B1 Ca3 O3 Sb1 [P6_3/mmc, #194], at T = 300 K | r²SCAN | third-order anharmonic force in classically sampled thermal configurations as a percent of the harmonic force 15 | percentage contribution of four-phonon processes to the scattering of heat-carrying phonons 13 | coherences' conductivity κ_C as a percentage of total lattice thermal conductivity 10
Co2FeGa [Fm-3m] | r2SCAN+DMFT at 600 K with a fixed double counting | smaller of the magnetic-ion shares of the valence and conduction band edge states in DMFT, taken as 0 when no gap exists or a wide band sets it 0.00 % | DMFT lasting moment m averaged over the Fe sites 2.61 μB
Ac(CN2)F [P21/m] | r²SCAN | E_form -1.93 eV per atom
Ba1 Ga6 Mg2 [Immm, #71] | r²SCAN | average QTAIM atomic volume of Ba 27.4 Å^3 | average QTAIM atomic volume of Mg 6.8 Å^3 | average QTAIM atomic volume of Ga 26.2 Å^3
Ba0.5Sr0.5Sn0.25Ge0.75O3/KNbO3 heterojunction, pseudomorphic on Ba0.5Sr0.5Sn0.25Ge0.75O3(001) | a dielectric-dependent hybrid + spin-orbit coupling (remark: this method failed a lab check: barrier for electrons) | conduction band offset (KNbO3 relative to Ba0.5Sr0.5Sn0.25Ge0.75O3) 0.486 eV
Al1 In1 Pt4 Sc2 [P-3m1, #164] | r²SCAN | ⟨ε_2^inter⟩ (800–2500 nm) 33
Cl4 O1 Tl1 W1 [C2/m, #12] | r2SCAN+U+rVV10 | calculated energy band gap 0.76 eV
Fe6 Sn1 V1 [P4/mmm, #123] | r²SCAN | real relative permittivity (n² − k²) at 633 nm 1.8 | imaginary permittivity ε″ at 633 nm 22
Co1 Np1 Rb1 S3 [P2_1/m, #11] | r2SCAN+rVV10 | formation energy relative to the convex hull 18 meV atom⁻¹ | E_coh 4.76 eV per atom | D_calc 5.10 g/cm^3 | SOC-corrected formation energy -1.417 eV per atom
cubic perovskite barium tin oxide, (100) surface | r²SCAN | surface energy γ 1.21 J/m²
L12 AuNi3 | AM05 | E_form 0.08 eV per atom
Mg2 P3 Sr2 [C2/m, #12] | r²SCAN | root-mean-square displacement of Sr along one axis at 0 K 0.043 Å | root-mean-square displacement of Mg along one axis at 0 K 0.057 Å | root-mean-square displacement of P along one axis at 0 K 0.052 Å
Mg2MnPd6 [Pnma], gap: HSE06, wavelength: 365, period: 100, width: 30, height: 150 | Meep, on r2SCAN | wire grid polarizer contrast ratio at 365 nm 22.7 dB | WGP transmission T (λ = 365 nm) 65 %
In1 Rh1 Sn1 Sr1 [R3m, #160] | r²SCAN | imaginary part of the interband dielectric function at 3 eV 6.0 | imaginary part of the interband dielectric function at 5 eV 5.8
Mg2AgGa7 [P-4m2] | r²SCAN | 400–700 nm absorption cross section per volume of a sphere in water in the small-particle limit 8.6 μm²/μm³ | 700–1350 nm absorption cross section per volume of a sphere in water in the small-particle limit 3.5 μm²/μm³
Mg3SSeTe [Cm] | HSE06 | calculated energy band gap 2.86 eV